DFT-r2SCAN predicts that AgNpSb2 (P4/nmm) has an electric field gradient V_zz at Ag of -0.80 ×10²¹ V/m² and a η_Q(Ag) of 0.62. DFT-r2SCAN predicts that Nb3RuB7 (Cmcm) has a closest B–B contact distance of 1.68 Å, a Ru–B nearest-neighbor distance of 2.21 Å and a Nb–B nearest-neighbor distance of 2.37 Å. r2SCAN+SOC predicts that electrons in CuTaS3 (Pnma) (remark: The undoped crystal's own electrons and holes change the coefficient by 10 μV/K or more up to 10¹⁹ per cm³ at 600 K and up to 10²⁰ at 900 K, and the second set's often at heavier doping and lower temperature too. Those values hang on the gap, and on giving electrons and holes the same relaxation time. r2SCAN usually makes a gap too narrow) has a thermopower at 900 K for a doping level of 1e+18 cm⁻³ of -47 μV/K, a thermopower at 900 K for a doping level of 1e+19 cm⁻³ of -182 μV/K, a thermopower at 900 K for a doping level of 1e+20 cm⁻³ of -324 μV/K and a thermopower at 900 K for a doping level of 1e+21 cm⁻³ of -148 μV/K. DFT-r2SCAN gives Y2Rh2Ga (C2/c) a bare Drude plasma energy of 2.46 eV, an unscreened plasma energy (minimum over polarisation directions) of 1.75 eV, a lowest plasmon excitation energy of 12.38 eV, a negative of the ratio of the real to the imaginary part of the permittivity at 633 nm of 0.01, an α_s (opaque sample) of 43 % and a daylight transmittance of a 10 nm film of 27 %. DFT-r2SCAN gives L21 GaMnRu2 a bulk elastic modulus of 225 GPa. DFT-r2SCAN predicts that GaTh2 (I4/mcm) (remark: metallic, and in good metals electrons carry most of the heat) has a bulk/shear modulus ratio of 2.23, a longitudinal speed of sound of 3.31 km/s, a transverse wave speed c_T of 1.75 km/s, an average elastic wave velocity v_m of 1.96 km/s, a T_Debye of 193 K and a minimal lattice thermal conductivity (k_min) of 0.41 W/(m·K). r2SCAN with HSE06 band edges gives a substitutional O impurity at the P site (O_P) in Ga2Sr3P4 (C2/c) (8f site at (0.16, 0.08, 0.58), most favorable growth conditions for the defect) a ΔE_f(q = +1) with the Fermi energy at the VBM of 0.60 eV and a ΔE_f(q = -1) with the Fermi energy at the VBM of 2.82 eV. DFT-r2SCAN gives Zn4AgPt3Ba2 (P-4m2) a Ba 5d contribution to N(E_F) in states per eV per Ba atom of 0.46, a Pt 5d contribution to N(E_F) in states per eV per Pt atom of 0.22, an Ag 4d contribution to N(E_F) in states per eV per Ag atom of 0.035 and a Zn 3d contribution to N(E_F) in states per eV per Zn atom of 0.006. DFT-r2SCAN predicts that ZnFeLa2N (P4/mmm) has an average volume per atom of 20.8 Å³ per atom. DFT-r2SCAN gives RuTi6TeSe (P-6) a density of electronic states g(E) within roughly 0.4 eV on either side of the Fermi level of 0.877 states/eV per atom. DFT-r2SCAN predicts that Ag2Mg4Ba (P42/mnm) has an ε_2 at 3 eV excluding the intraband (Drude) term of 5.5 and an ε_2 at 5 eV excluding the intraband (Drude) term of 2.0. r2SCAN+rVV10 predicts that Bi5In2Ca (I4/mmm) has a modulus of the indium nuclear quadrupole coupling e²Qq/h of 38.5 MHz and a frequency of the uppermost In NQR line of 6.10 MHz.